DFT results

With r2SCAN+rVV10, we obtain for GaTeF [Pnnm, No. 58] a mh* (DOS) of 2.4 m₀, a Nv at 300 K of 9.3e+19 cm^-3 and a VB1–VB2 splitting of 0.00 eV. With r2SCAN+U+rVV10, we obtain for MnTlKBr4 [P21/m, No. 11] a net magnetization of 0.00 μ_B/atom. Calculations on BeHg3S4 [I-42m, No. 121] with r2SCAN yield an ω_max of 512 cm^-1, a highest LO phonon frequency at Γ of 512 cm^-1, an arithmetic mean of the phonon frequencies of 202 cm^-1, a Debye characteristic temperature from the first moment of the phonon spectrum of 387 K, a maximum phonon gap of 150 cm^-1 and a vibrational zero-point energy of 37.6 meV per atom. With r2SCAN+rVV10, we obtain for C5H3Ag2N2O5V [P-1, No. 2] an electron effective mass along a of 3.2 m₀. With HSE06, we obtain for Ba2MnSO6 [P4/mmm] (remark: not the ground state) a calculated Eg of 0.00 eV. With r2SCAN+rVV10, we obtain for Bi2TlLiCs2 [Ibam, No. 72] an interband absorption edge of 0.53 eV, a total solar absorptance of an opaque surface of 63 %, a T_lum (film thickness 10 nm) of 45 %, a bandwidth of hyperbolic dispersion of 0.00 eV and a mean ε2 over 800–2500 nm (interband only, no Drude term) of 7.8. Calculations on ZnIr2Zr3 [Pmma, No. 51] with r2SCAN yield a σ_abs/V for a small spherical nanoparticle in water at λ = 400–700 nm of 13 μm²/μm³ and a σ_abs/V for a small spherical nanoparticle in water at λ = 700–1350 nm of 3.4 μm²/μm³. Calculations on otavite (CdCO3) [R-3c] with r2SCAN yield a Vzz at the Cd nucleus of -2.21 ×10²¹ V/m², an asymmetry parameter η of the Cd EFG tensor of 0.00, a Vzz at the C nucleus of 2.95 ×10²¹ V/m², an asymmetry parameter η of the C EFG tensor of 0.00, a Vzz at the O nucleus of 12.1 ×10²¹ V/m² and an asymmetry parameter η of the O EFG tensor of 0.98. Calculations on a N substitutional on O in BiSb3O9 [P21/m, No. 11] (site 4f at 0.27 0.54 0.47, in equilibrium with the phases into which the crystal would decompose) with r2SCAN with HSE06 band edges yield an E_form (EF at midgap) of 4.15 eV. Calculations on HgZnS2 [I-42d] with r2SCANh yield a calculated Eg of 1.58 eV. With PBEsol, we obtain for CsAuMgTe2 [Cmme] a lowest ω_opt(Γ) (< 0 if imaginary) of -26.77 cm^-1. With r2SCAN, we obtain for cesium cadmium phosphate [P21, No. 4] a C46 of 2.3 GPa.